Computed values

| compound | symmetry | system | method | remark | result |
|---|---|---|---|---|---|
| HfTiMnCo | P4mm, tetragonal | - | DFT-r2SCAN | - | Bader partial charge averaged over Hf sites 1.21 e; Bader partial charge averaged over Ti sites 1.24 e; Bader partial charge averaged over Mn sites -1.17 e; Bader partial charge averaged over Co sites -1.29 e |
| Nb2CuSi2 | Immm | - | DFT-r2SCAN | - | 44 component of the elastic stiffness tensor in Voigt notation 131 GPa; 55 component of the elastic stiffness tensor in Voigt notation 121 GPa; 66 component of the elastic stiffness tensor in Voigt notation 122 GPa |
| TlAg(CO3)2 | R-3, rhombohedral | - | DFT-r2SCAN | - | convex hull distance ΔE_hull 0.0 meV atom⁻¹; cohesive energy (E_coh) 4.82 eV/atom; calculated density 5.82 g/cm3; SOC-corrected formation energy -1.082 eV/atom |
| NdMnSbO | P4/nmm, tetragonal | - | DFT-r2SCAN | - | largest sphere-integrated spin magnetic moment (4f moments omitted) 4.04 Bohr magnetons |
| SnSeS | C2/m, monoclinic | - | r2SCAN+rVV10 | - | vibrational contribution to the free energy at 50 K 31 meV atom⁻¹; vibrational contribution to the free energy at 100 K 27 meV atom⁻¹; vibrational contribution to the free energy at 200 K 8 meV atom⁻¹; vibrational contribution to the free energy at 298 K -22 meV atom⁻¹; vibrational contribution to the free energy at 600 K -158 meV atom⁻¹; vibrational contribution to the free energy at 1000 K -396 meV atom⁻¹ |
| Mn4BiSb3 | Pmm2, orthorhombic | - | DFT-r2SCAN | - | d ln μ/d ln V of the magnetic moment μ 0.71; B 47.8 GPa |
| SrCu4Sn2 | I4/mcm, tetragonal | - | r2SCAN with spin–orbit coupling | The undoped crystal's own electrons and holes change the coefficient by 10 μV/K or more up to 10²¹ per cm³ at 300 K, up to 10²¹ at 600 K and up to 10²¹ at 900 K, and the second set's often at heavier doping and lower temperature too. Those values, of which some even have their sign reversed, hang on the overlap, and on giving electrons and holes the same relaxation time. r2SCAN can close a real gap | Seebeck coefficient at zero doping and T = 300 K -1 μV/K; Seebeck coefficient at zero doping and T = 600 K -2 μV/K; Seebeck coefficient at zero doping and T = 900 K -4 μV/K |
| SnSiSe4 | P-42c | - | r2SCAN+rVV10 shifted to the HSE06 gap | - | calculated absorption threshold measured from the band-gap energy 0.25 eV; optical absorption edge at 10 μm⁻¹ (direct transitions only) 2.80 eV; 589 nm absorption coefficient due to k-conserving transitions 4.1 per μm; η_max of an ideal 0.5 μm thick solar cell (direct transitions only) 25.7 % |
| Pd (001)/rock salt-structured KBr (001) interface | - | - | r2SCAN+rVV10 with HSE06 band edges | - | Schottky barrier Φn 2.20 eV |
| thallous pyrophosphate (Tl4P2O7) | C2/c, monoclinic | spin polarisation off | DFT-r2SCAN | - | calculated lowest direct bandgap 3.30 eV |
| strontium indate (SrIn2O4) | Ama2, orthorhombic | - | DFT-r2SCAN | - | a 8.946 angstrom; b 9.385 angstrom; lattice constant c 5.874 angstrom; calculated density 5.135 g/cm3; mean nearest-neighbour distance 2.098 angstrom; shortest In–X distance (X in the first shell) 2.029 angstrom |
| Hf4SnC2P | P-6m2, hexagonal | - | DFT-r2SCAN | - | CIELAB lightness L* 78; redness (a*) 1; CIE b* 6; chroma C* 6 |
| Ba5BiPO2 | Cm, monoclinic | - | DFT-PBEsol | - | electron effective mass m* 0.73 m_0 |
| LuScN2 | R-3m, rhombohedral | - | DD-RSH-CAM with spin-orbit coupling | - | calculated energy gap 0.85 eV |
| Hf4C3 | C2/m | - | r2SCAN+rVV10 | - | bulk modulus K 197 GPa |
| Mg2NiRh | Fm-3m, cubic | - | DFT-r2SCAN | - | real part of the dielectric function at 633 nm -8.8; ε″(633 nm) 16 |
| CaTi2S4 | P-1, triclinic | - | DFT-r2SCAN | - | distance between the nearest titanium and sulfur atoms 2.42 angstrom; distance between the nearest calcium and sulfur atoms 2.75 angstrom |
| Ba6CaMg | I4/mmm, tetragonal | (100) surface, 6.4 Å thick layer | DFT-HSE06 | - | density of electronic states g(E) within roughly 0.2 eV on either side of the Fermi level 0.710 states/eV per atom |
| C2H7CmO8S | P-1, triclinic | - | r2SCAN+rVV10 | - | valence band edge splitting ΔEv between spin channels 0.61 eV; absolute difference between majority- and minority-spin CBM energies 0.48 eV |
| C12H24Cl2CuMn2N4O8 | P-1, triclinic | - | r2SCAN+rVV10 | - | band-gap shift per unit pressure -7.1 meV/GPa; calculated volumetric deformation potential of the energy gap 0.13 eV; calculated aV (lowest direct gap) 0.19 eV; d ln μ/d ln V of the magnetic moment μ 0.12; B 18.5 GPa |
| Tl (0001)/TiO2 (101) (anatase type) interface | - | - | r2SCAN+rVV10 with HSE06 band edges | - | Schottky barrier Φn 0.186 eV |
| Mg(BH4)2 | P42nm | holes | r2SCAN with spin–orbit coupling | - | S (900 K, doping 1e+18 cm⁻³) 856 μV/K; S (900 K, doping 1e+19 cm⁻³) 658 μV/K; S (900 K, doping 1e+20 cm⁻³) 459 μV/K; S (900 K, doping 1e+21 cm⁻³) 260 μV/K |
| LaNiRhSb2 | P4/nmm, tetragonal | - | DFT-r2SCAN | - | d ln μ/d ln V of the magnetic moment μ 2.43; B 110 GPa |
| ordered In0.25Al0.75P0.5Sb0.25As0.25 | Cm, monoclinic | - | DFT-PBEsol | - | mean atomic volume 24.2 Å³ per atom |